DFT-PBEsol predicts that Zr₄Pd₄Li₃Ag (Imm2) has a DOS within ~0.4 eV of E_F of 0.627 states/eV per atom and a highest zone-center phonon frequency of the computed cell of 472.6 cm⁻¹.
DFT-PBEsol predicts that a neutral Ti vacancy (14-fold site) in Ti4GaC2 (Cmcm) (42-atom cell) has a DOS within ~0.4 eV of E_F of 0.545 states/eV per atom.
DFT-r2SCAN predicts that BaZn (Cmcm) has a DOS within ~0.4 eV of E_F of 0.884 states/eV per atom, a free-carrier plasma energy averaged over all directions of 2.722 eV, a directionally averaged resistivity–mean free path product of 25.21 10⁻¹⁶ Ω m² and a relative energy E_rel vs. the CsCl-type polymorph of -29.37 meV per atom.
r2SCAN+D3(BJ) predicts that HfVPt₂Se₈ (P2/m) ((010)-layered antiferromagnetic order) (remark: doubtful) has a DOS within ~0.4 eV of E_F of 0.389 states/eV per atom, a highest spin moment of any atom of 1.642 μB and an energy difference E − E_FM (reference initialized as FM) of 89.54 meV per V atom.
DFT-PBEsol gives Ti2Ir13Rh (P42/mcm) (middle pair) a DOS within ~0.4 eV of E_F of 0.758 states/eV per atom and a pair interaction energy (negative = attractive) of 0.020 eV.
DFT-PBEsol gives Ti on the Hf site (13-fold site) in Hf₄RhAu (P4/mmm) (1-in-16 replacement) a DOS within ~0.4 eV of E_F of 0.608 states/eV per atom.
DFT-r2SCAN gives a neutral Cu vacancy (site 6 of 6) in Mg₃Cu₈In (Cm) (cell size N_atoms = 36) a DOS within ~0.4 eV of E_F of 0.371 states/eV per atom.
AM05 gives Ca on the Pd site in PdTe₂ (P3̄m1) (1-in-9 replacement) a DOS within ~0.4 eV of E_F of 0.529 states/eV per atom.
DFT-PBEsol gives Zn substituting for Al in CrFe2AlB4 (Pmmm) (1 in 4) a DOS within ~0.4 eV of E_F of 0.484 states/eV per atom, a degree of spin polarisation around E_F of -7.26 %, a total spin moment per cell of 9.758 μB and a highest spin moment of any atom of 1.141 μB.
optB88-vdW predicts that the neutral Sc self-interstitial in ScPdSi (P31m) (cell size N_atoms = 27) has a DOS within ~0.4 eV of E_F of 0.466 states/eV per atom.
r2SCAN+rVV10+SOC gives Co substituting for Ru (next to 1 In, 7 Nb and 6 Ru) in Nb3Ru4In (R-3m) (1 in 16) a DOS within ~0.4 eV of E_F of 0.702 states/eV per atom.
DFT-PBEsol predicts that Cr on the vanadium site in D022 VAl₃ (I4/mmm) (1-in-9 replacement) has a DOS within ~0.4 eV of E_F of 0.319 states/eV per atom, a degree of spin polarisation around E_F of 8.34 %, a total spin moment per cell of 0.343 μB and a highest spin moment of any atom of 0.511 μB.
DFT (LDA) gives a neutral N interstitial in Ir₃RhIn₄ (I4/mmm) (cell size N_atoms = 32) a DOS within ~0.4 eV of E_F of 0.526 states/eV per atom.
DFT-PBEsol predicts that Ca₁₀MgCd (I4/mmm) has a DOS within ~0.4 eV of E_F of 1.058 states/eV per atom.
DFT-PBEsol predicts that NiPt₃Si₈ (Pm3̄m) has a DOS within ~0.4 eV of E_F of 0.338 states/eV per atom and a highest zone-center phonon frequency of the computed cell of 409.1 cm⁻¹.
DFT-r2SCAN gives Ag₂Rh₂Pt₅ (Imm2) a DOS within ~0.4 eV of E_F of 1.386 states/eV per atom, a G_VRH of 71.02 GPa, a polycrystalline Young's modulus (Hill) of 192.3 GPa, a mixing energy relative to Rh₄Pt₅ and Ag₄Pt₅ in the I4/mmm structure of 83.45 meV per atom, a VRH Poisson's ratio of 0.354 and a longitudinal wave velocity of the polycrystalline aggregate of 4.320 km s⁻¹.